Simulation summary

orthorhombic BiMg₃₀NiO₃₂ (space group Pmmm, orthorhombic); HSE06; calculated band-gap energy (incl. SOC): 1.60 eV
hexagonal Zr₃FeAl₃Sn₂ (space group P-62m, hexagonal); r2SCAN; calculated band-gap energy (incl. SOC): 0.00 eV
AgAlSSe (space group I-42d), random alloy; HSE06; calculated band-gap energy (incl. SOC): 2.58 eV; calculated band-gap bowing: 0.54 eV
tetragonal La₇GaBi₂N₂ (space group I4/mmm, tetragonal); r2SCAN+rVV10; calculated band-gap energy (incl. SOC): 0.00 eV
rhombohedral Sb₁₆S₃ (space group R-3m, rhombohedral); r2SCAN+rVV10; calculated band-gap energy (incl. SOC): 0.00 eV
Sr2RhIr3Si4 (space group P-4m2); r2SCAN; calculated band-gap energy (incl. SOC): 0.00 eV
orthorhombic ordered YTe₀.₇₅Se₀.₂₅ (space group Cmmm, orthorhombic); r2SCAN+rVV10; calculated band-gap energy (incl. SOC): 0.00 eV
rhombohedral AgBiTe₂ (space group R-3m, rhombohedral); r2SCAN+rVV10; calculated band-gap energy (incl. SOC): 0.00 eV; vs measured: AgBiTe2 (rocksalt (B1), Fm-3m): band gap = 0.3 eV
orthorhombic PtGeTe (space group Pmn2₁, orthorhombic); HSE06; calculated band-gap energy (incl. SOC): 0.00 eV
tetragonal ScNi₂Sn₃ (space group I4/mmm, tetragonal); r2SCAN; calculated band-gap energy (incl. SOC): 0.00 eV
tetragonal Ba₈Bi₅S (space group I-4, tetragonal); r2SCAN+rVV10; calculated band-gap energy (incl. SOC): 0.00 eV
rhombohedral LiPb₂MnO₆ (space group R3, rhombohedral); r2SCAN; calculated band-gap energy (incl. SOC): 0.00 eV
monoclinic V₆WMn₂ (space group C2/m, monoclinic); r2SCAN; calculated band-gap energy (incl. SOC): 0.00 eV
orthorhombic LaGaSb₂ (space group C222₁, orthorhombic); r2SCAN+rVV10; calculated band-gap energy (incl. SOC): 0.00 eV
monoclinic La₂Pt (space group C2/m, monoclinic); r2SCAN; calculated band-gap energy (incl. SOC): 0.00 eV